Simulation summary

compound & symmetry & case & functional & result \\
\hline
La3CuSnSe7 & P63 & (10-10) surface, ending in Se over Se and La, from the bulk band edges & HSE06 & CBM depth below vacuum 3.70 eV \\
Cu2AuF8 & C2/m & - & r2SCAN+rVV10 shifted to the HSE06 gap & static index of refraction (electronic only) 2.81; ε_inf 7.92; optical constant n at 589 nm 1.86; double refraction at long wavelengths 2.300; birefringence at a wavelength of 589 nm 0.472; lowest photon energy with direct absorption coefficient α_dir ≥ 1 μm⁻¹ 0.69 eV \\
ordered In₀.₇₅Ga₀.₂₅N & P3m1 & - & r²SCAN & lowest zone-centre optic mode frequency (negative when imaginary) 65.80 1/cm; mean phonon thermal conductivity κ_ph at a temperature of 300 K 56.66 W/mK; in-plane (⊥ c) lattice thermal conductivity at 300 K 62.09 W/mK; c-axis phonon thermal conductivity κ_ph at T = 300 K 45.80 W/mK; isotopically pure lattice thermal conductivity κ_pure at 300 K, averaged over x, y and z 57.60 W/mK \\
In₂SiClF₅ & I4mm & - & r²SCAN & nearest-neighbour Si–F distance 1.67 Å; nearest-neighbour Si–Cl distance 2.36 Å; nearest-neighbour In–F distance 3.04 Å \\